DFT-r2SCAN run on Sr5AuIn4 in P4/mmm, tetragonal finished: imaginary part of the dielectric constant due to interband transitions at 0.5 eV = 48, imaginary part of the dielectric constant due to interband transitions at 0.75 eV = 28, imaginary part of the dielectric constant due to interband transitions at 1 eV = 16, imaginary part of the dielectric constant due to interband transitions at 1.25 eV = 16, imaginary part of the dielectric constant due to interband transitions at 1.5 eV = 15, imaginary part of the dielectric constant due to interband transitions at 2 eV = 8.7
r2SCAN+rVV10 run on Ca2LaRu in Cmcm finished: imaginary part of the dielectric constant due to interband transitions at 3 eV = 9.4, imaginary part of the dielectric constant due to interband transitions at 5 eV = 4.1
DFT-r2SCAN run on La2PdCuAs2O2 in P-4m2, tetragonal finished: imaginary part of the dielectric constant due to interband transitions at 0.5 eV = 15, imaginary part of the dielectric constant due to interband transitions at 0.75 eV = 11, imaginary part of the dielectric constant due to interband transitions at 1 eV = 1.7, imaginary part of the dielectric constant due to interband transitions at 1.25 eV = 0.89, imaginary part of the dielectric constant due to interband transitions at 1.5 eV = 0.88, imaginary part of the dielectric constant due to interband transitions at 2 eV = 1.2
DFT-r2SCAN run on HfTiN2 in R-3m, rhombohedral finished: imaginary part of the dielectric constant due to interband transitions at 0.5 eV = 79, imaginary part of the dielectric constant due to interband transitions at 0.75 eV = 32, imaginary part of the dielectric constant due to interband transitions at 1 eV = 11, imaginary part of the dielectric constant due to interband transitions at 1.25 eV = 6.5, imaginary part of the dielectric constant due to interband transitions at 1.5 eV = 4.9, imaginary part of the dielectric constant due to interband transitions at 2 eV = 2.9
DFT-r2SCAN run on ScHf2ZrP4 in P2/m, monoclinic finished: imaginary part of the dielectric constant due to interband transitions at 0.5 eV = 33, imaginary part of the dielectric constant due to interband transitions at 0.75 eV = 14, imaginary part of the dielectric constant due to interband transitions at 1 eV = 9.2, imaginary part of the dielectric constant due to interband transitions at 1.25 eV = 7.2, imaginary part of the dielectric constant due to interband transitions at 1.5 eV = 6.4, imaginary part of the dielectric constant due to interband transitions at 2 eV = 7.7
DFT-r2SCAN run on Y4CuZn2Ga in R-3m finished: imaginary part of the dielectric constant due to interband transitions at 0.5 eV = 28, imaginary part of the dielectric constant due to interband transitions at 0.75 eV = 12, imaginary part of the dielectric constant due to interband transitions at 1 eV = 9.0, imaginary part of the dielectric constant due to interband transitions at 1.25 eV = 14, imaginary part of the dielectric constant due to interband transitions at 1.5 eV = 19, imaginary part of the dielectric constant due to interband transitions at 2 eV = 17
DFT-r2SCAN run on Zr2Pt in I4/mcm, tetragonal finished: imaginary part of the dielectric constant due to interband transitions at 0.5 eV = 122, imaginary part of the dielectric constant due to interband transitions at 0.75 eV = 78, imaginary part of the dielectric constant due to interband transitions at 1 eV = 41, imaginary part of the dielectric constant due to interband transitions at 1.25 eV = 37, imaginary part of the dielectric constant due to interband transitions at 1.5 eV = 31, imaginary part of the dielectric constant due to interband transitions at 2 eV = 20
DFT-r2SCAN run on InTaSe2 in P-6m2, hexagonal finished: imaginary part of the dielectric constant due to interband transitions at 0.5 eV = 31, imaginary part of the dielectric constant due to interband transitions at 0.75 eV = 34, imaginary part of the dielectric constant due to interband transitions at 1 eV = 12, imaginary part of the dielectric constant due to interband transitions at 1.25 eV = 5.4, imaginary part of the dielectric constant due to interband transitions at 1.5 eV = 10, imaginary part of the dielectric constant due to interband transitions at 2 eV = 7.0
r2SCAN+rVV10 run on BiSnSe in R3m, rhombohedral finished: imaginary part of the dielectric constant due to interband transitions at 3 eV = 22, imaginary part of the dielectric constant due to interband transitions at 5 eV = 6.3
DFT-r2SCAN run on Au4Ga3Sb3 in P3m1, trigonal finished: imaginary part of the dielectric constant due to interband transitions at 0.5 eV = 133, imaginary part of the dielectric constant due to interband transitions at 0.75 eV = 93, imaginary part of the dielectric constant due to interband transitions at 1 eV = 60, imaginary part of the dielectric constant due to interband transitions at 1.25 eV = 46, imaginary part of the dielectric constant due to interband transitions at 1.5 eV = 39, imaginary part of the dielectric constant due to interband transitions at 2 eV = 25
DFT-r2SCAN run on LaMgPt2Ge2 in P-3m1, trigonal finished: imaginary part of the dielectric constant due to interband transitions at 0.5 eV = 27, imaginary part of the dielectric constant due to interband transitions at 0.75 eV = 31, imaginary part of the dielectric constant due to interband transitions at 1 eV = 22, imaginary part of the dielectric constant due to interband transitions at 1.25 eV = 16, imaginary part of the dielectric constant due to interband transitions at 1.5 eV = 13, imaginary part of the dielectric constant due to interband transitions at 2 eV = 9.7
DFT-r2SCAN run on Ba2LaRhO6 in Fm-3m finished: imaginary part of the dielectric constant due to interband transitions at 0.5 eV = 1.0, imaginary part of the dielectric constant due to interband transitions at 0.75 eV = 0.12, imaginary part of the dielectric constant due to interband transitions at 1 eV = 0.06, imaginary part of the dielectric constant due to interband transitions at 1.25 eV = 0.82, imaginary part of the dielectric constant due to interband transitions at 1.5 eV = 1.6, imaginary part of the dielectric constant due to interband transitions at 2 eV = 6.6
DFT-r2SCAN run on Mn2CoB2 in Cmmm finished: imaginary part of the dielectric constant due to interband transitions at 3 eV = 15, imaginary part of the dielectric constant due to interband transitions at 5 eV = 8.4
DFT-r2SCAN run on MgAg8Au2 in C2/m, monoclinic finished: imaginary part of the dielectric constant due to interband transitions at 0.5 eV = 118, imaginary part of the dielectric constant due to interband transitions at 0.75 eV = 39, imaginary part of the dielectric constant due to interband transitions at 1 eV = 15, imaginary part of the dielectric constant due to interband transitions at 1.25 eV = 7.3, imaginary part of the dielectric constant due to interband transitions at 1.5 eV = 4.2, imaginary part of the dielectric constant due to interband transitions at 2 eV = 1.9
DFT-r2SCAN run on Sc3MgHf2 in P4/mmm, tetragonal finished: imaginary part of the dielectric constant due to interband transitions at 0.5 eV = 70, imaginary part of the dielectric constant due to interband transitions at 0.75 eV = 54, imaginary part of the dielectric constant due to interband transitions at 1 eV = 43, imaginary part of the dielectric constant due to interband transitions at 1.25 eV = 30, imaginary part of the dielectric constant due to interband transitions at 1.5 eV = 21, imaginary part of the dielectric constant due to interband transitions at 2 eV = 18
DFT-r2SCAN run on RbNaTl4 in P6/mmm finished: imaginary part of the dielectric constant due to interband transitions at 0.5 eV = 12, imaginary part of the dielectric constant due to interband transitions at 0.75 eV = 13, imaginary part of the dielectric constant due to interband transitions at 1 eV = 23, imaginary part of the dielectric constant due to interband transitions at 1.25 eV = 32, imaginary part of the dielectric constant due to interband transitions at 1.5 eV = 28, imaginary part of the dielectric constant due to interband transitions at 2 eV = 21